{"formula": "Sc-Mn-Ru compound Sc₂Mn₃Ru", "sg": "P6₃/mmc, no. 194", "case": "99Ru Mössbauer spectrum", "xc": "r²SCAN", "Ru Mössbauer shift δ (w.r.t. Ru metal) [mm/s]": 0.10, "Ru Mössbauer quadrupole coupling constant e²qQ [mm/s]": -0.51, "principal EFG component Vzz at the Ru site [×10²¹ V/m²]": -6.55, "EFG asymmetry (Ru)": 0.95}